wurtzite InN in P63mc was studied in HSE06+SOC, where its electron effective mass along the lightest direction equals 0.071 m0, its largest principal electron effective mass equals 0.076 m0, its electron DOS effective mass equals 0.068 m0, its effective conduction band density of states (300 K) equals 4.5e+17 cm^-3, its hole effective mass equals 1.5 m0 and its smallest principal hole effective mass equals 1.5 m0. In the lab, InN (P63mc) shows an electron mass of 0.07 m_e (wurtzite, band-edge, recommended value).